post-titanite CaGe2O5, temperature: 600 K; r2SCAN; phonon thermal conductivity (κ_ph) 5.2 W m⁻¹ K⁻¹; isotopically pure κ_ph 5.2 W m⁻¹ K⁻¹; lattice thermal conductivity at a grain size of 100 nm 4.0 W m⁻¹ K⁻¹; lattice heat diffusivity 1.5 mm²/s; C_V 3.48 MJ/(m³ K); anharmonic phonon line width in % of frequency (heat-capacity-weighted average) 2.9
KPrTe2 [R-3m], temperature: 300 K; r²SCAN+rVV10; lattice thermal conductivity (κ_l) along [100] 3.4 W m⁻¹ K⁻¹; κ_L along b 3.4 W m⁻¹ K⁻¹; κ_lat (c axis) 1.8 W m⁻¹ K⁻¹
AgIn3Sb2Te2 [P-4m2], temperature: 300 K; r²SCAN+rVV10; phonon thermal conductivity (κ_ph) 2.6 W m⁻¹ K⁻¹; isotopically pure κ_ph 2.6 W m⁻¹ K⁻¹; lattice thermal conductivity at a grain size of 100 nm 1.6 W m⁻¹ K⁻¹; lattice heat diffusivity 2.2 mm²/s; C_V 1.18 MJ/(m³ K); anharmonic phonon line width in % of frequency (heat-capacity-weighted average) 2.7
BaPtTeO6 [P312], temperature: 300 K; r2SCAN; lattice thermal conductivity (κ_l) along [100] 10 W m⁻¹ K⁻¹; κ_L along b 10 W m⁻¹ K⁻¹; κ_lat (c axis) 4.2 W m⁻¹ K⁻¹